Computed values

According to r2SCAN, Ni₃Rh₂ (Immm) has a volume of the unit cell (10 atoms) of 120.9 Å³.
According to r2SCAN+rVV10, Cd₂LaTlSe₄ (R-3m) has a volume of the unit cell (hexagonal axes, Z = 3) of 724.8 Å³.